{"formula": "AgHg8Zn7O16", "sg": "P-1", "xc": "r²SCANh", "volume of the conventional unit cell (Z = 1) [Å³]": 431.7}
{"formula": "Al4Ni2RuPt", "sg": "Amm2", "xc": "r2SCAN", "unit cell volume [Å³]": 204.8, "number of formula units Z": 2}
{"formula": "BiKF4", "sg": "R-3m", "xc": "LDA", "cell volume V (hexagonal axes) [Å³]": 289.2, "number of atoms in the cell": 18}
{"formula": "SnRa2", "sg": "Fm-3m", "xc": "r2SCAN", "unit-cell volume [Å³]": 648.5, "number of atoms in the cell": 12}
{"formula": "Cr3SeI4Cl3", "sg": "P3m1", "xc": "r²SCAN+rVV10", "unit cell volume [Å³]": 311.3, "number of formula units Z": 1, "volume per atom [Å³]": 28.30}
{"formula": "Sc5Rh2In4", "sg": "Pbam", "xc": "r2SCAN", "cell volume V [Å³]": 450.3, "number of formula units Z": 2, "volume per atom [Å³]": 20.47}
{"formula": "Zn2Mg3STe4", "sg": "R3m", "xc": "HSE06", "cell volume V (hexagonal axes, 30 atoms) [Å³]": 891.6}
{"formula": "Ga4SbAs3", "sg": "P-43m", "xc": "WC", "unit-cell volume [Å³]": 195.1, "number of formula units Z": 1}
{"formula": "AlIn2GaP3Sb", "sg": "Pm", "xc": "PBEsol", "volume of the unit cell (8 atoms) [Å³]": 198.4, "volume per atom [Å³]": 24.80}
{"formula": "AlCuAgSc", "sg": "F-43m", "xc": "HSE06", "cell volume V [Å³]": 263.5, "number of atoms in the cell": 16}
{"formula": "TaZnGe2", "sg": "P4/nmm", "xc": "HSE06", "cell volume [Å³]": 129.1, "number of formula units Z": 2, "volume per atom [Å³]": 16.14}
{"formula": "CeTaN3", "sg": "Pnma", "xc": "r2SCAN", "unit cell volume (Z = 4) [Å³]": 252.8, "volume per atom [Å³]": 12.64}
{"formula": "KNa2", "sg": "P63/mmc", "xc": "PET-OMAD-S (machine-learned potential)", "volume of the unit cell [Å³]": 560.1, "number of atoms in the cell": 12}
{"formula": "RhIrB2", "sg": "P-6m2", "xc": "r2SCAN", "cell volume V (4 atoms) [Å³]": 41.20}
{"formula": "TiZrSr2O6", "sg": "Fm-3m", "xc": "r²SCAN+rVV10", "unit cell volume [Å³]": 519.1, "number of atoms in the cell": 40}
{"formula": "CdTlZr4C2", "sg": "P-6m2", "xc": "PBEsol", "unit cell volume (Z = 1) [Å³]": 143.8}